First-principles data

Q: What does HSE06 give for CsRb2CrF6 in Fm-3m, no. 225?
A: The unit cell volume is 822.4 Å³ and the number of atoms in the cell is 40.

Q: What does PBEsol give for HfTa3 in Fm-3m, no. 225?
A: The unit cell volume (16 atoms) is 294.5 Å³.

Task: estimate the MACE-MPA-0 (machine-learned potential) result for BaMg2Bi2 in P-3m1, no. 164.
Answer: unit cell volume (5 atoms) 173.2 Å³ and volume per atom 34.65 Å³

Task: estimate the r²SCAN result for Er6Ni2Ga in Immm, no. 71.
Answer: unit cell volume 841.0 Å³ and number of formula units Z 4

Task: estimate the PBE result for ordered InP0.5As0.5 in R-3m, no. 166.
Answer: unit cell volume (hexagonal axes, 12 atoms) 270.1 Å³ and volume per atom 22.51 Å³

Task: estimate the HSEsol result for BaNiRuGe2 in F222, no. 22.
Answer: unit cell volume (20 atoms) 397.7 Å³

Task: estimate the r2SCAN+rVV10 result for Rn in Im-3m, no. 229.
Answer: unit cell volume 127.9 Å³, number of atoms in the cell 2 and volume per atom 63.96 Å³

Task: estimate the PET-OMAD-S (machine-learned potential) result for CuCd2GaSe4 in I-42m, no. 121.
Answer: unit cell volume (16 atoms) 394.1 Å³ and volume per atom 24.63 Å³